First-principles data

| formula | symmetry | system | theory | remark | result |
|---|---|---|---|---|---|
| cubic Li1 Mg1 Pt1 Sb1 | F4̄3m, No. 216 | (1 1 0) slab, 9.1 Å thick | r2SCAN+rVV10 | - | density of states within about 0.2 eV of the Fermi energy 0.126 states/eV per atom |
| C2H3Cl3 | Pnma | - | r2SCAN + spin-orbit coupling | - | spin-orbit-induced spin splitting in the valence band 0.00 meV; spin-splitting parameter α of the valence band 0.00 eV Å; conduction band spin-splitting energy 0.00 meV; k-linear conduction-band spin-splitting coefficient 0.00 eV Å |
| monoclinic C1 Cu1 N1 O1 | Cm, No. 8 | +2.4% axial strain in the [010] direction | r2SCANh | - | computed Eg 3.49 eV |
| triclinic Fe2 Mg1 O6 Sb1 | P1, No. 1 | - | r2SCAN+U | - | elastic stiffness constant C24 -10.2 GPa; elastic stiffness constant C25 -1.4 GPa; elastic stiffness constant C26 -3.8 GPa; elastic stiffness constant C34 -3.5 GPa; elastic stiffness constant C35 0.9 GPa; elastic stiffness constant C36 -0.9 GPa |
| KLi3GeO4 | P-1 | - | r²SCAN | - | electron Fröhlich coupling constant 2.59; electron polaron binding energy 168 meV; polaron mass for electrons 0.89 m₀; αh 7.13; mean polar LO phonon energy 63 meV |
| rhombohedral Ag1 Au2 Ca4 Pt1 | R3̄m, No. 166 | - | r²SCAN | - | Bader partial charge averaged over Ca sites 1.37 e; Bader partial charge averaged over Pt sites -1.74 e; Bader partial charge averaged over Ag sites -0.93 e; Bader partial charge averaged over Au sites -1.41 e |
| ML MoTe₂ in contact with Ta(110) | - | - | r2SCAN+rVV10 with HSE06 band edges | this method failed a lab check: a barrier's change between two contacts, against spectra | n-SBH 0.674 eV; p-SBH 0.702 eV |
| rhombohedral Al2 Cl8 K1 Rb1 | R3̄, No. 148 | - | r2SCAN+rVV10 | - | convex hull distance ΔE_hull 7 meV/atom; E_coh 3.73 eV/atom; ρ 2.23 g/cm3 |
| Ag3Cu3P2S8 | P1 | Ho on Ag's site, site 1a at 0.48 0.3 0.49, in the growth that favours it most | r2SCAN with HSE06 band edges | - | formation energy at the VBM for charge state +2 0.52 eV; formation energy at the VBM for charge state +1 1.66 eV; formation energy at the VBM for charge state 0 2.88 eV; formation energy at the VBM for charge state -1 5.22 eV; formation energy at the VBM for charge state -2 7.09 eV |
| Hf1 O4 Zr1 | I4₁/a, No. 88 | - | r²SCAN | - | shear modulus G 66 GPa; Young's modulus (Y) 178 GPa |
| Mg2SnGeN4 | Pmn21 | C on N's site, site 4b at 0.23 0.82 0.11 | HSE06 | - | (3+/2+) thermodynamic transition level above the valence band edge 0.22 eV; (3+/2+) thermodynamic transition level below the conduction band edge 2.51 eV; acceptor ionization energy (0/−) 1.77 eV; (0/−) thermodynamic transition level below the conduction band edge 0.96 eV |
| tetragonal Al2 As1 P1 | P4̄m2, No. 115 | C replacing As (C_As), Δμ at the growth limit of lowest defect ΔHf | r2SCAN with HSE06 band edges | - | formation energy at the VBM for charge state +1 2.75 eV; formation energy at the VBM for charge state 0 2.14 eV; formation energy at the VBM for charge state -1 2.21 eV |
| monoclinic C₁₁H₈Cl₂N₂OZn | C2/c, No. 15 | - | r2SCAN+rVV10 | - | electron m* at 21° relative to the a–b plane normal 3.7 m₀; me* at 17° from [101̄] 8.9 m₀; electron effective mass along b 9.1 m₀ |
| ZrSiO₄(100) on top of WSe₂(0001) | - | - | r2SCAN+rVV10 with HSE06 band edges | - | barrier height for holes going from ZrSiO₄ to WSe₂ -3.92 eV; barrier height for electrons going from WSe₂ to ZrSiO₄ 1.16 eV |
| Hf4GaGe | P4/nbm | 1 + 1 superlattice | r²SCAN | - | density of states within about 0.4 eV of the Fermi energy 0.658 states/eV per atom |
| Ag5Pd2F12 | P-1 | - | r²SCAN | - | hole effective mass mh* at 8° from the (100) normal 4.0 m₀; effective mass of holes at 8° to the b-axis 13 m₀ |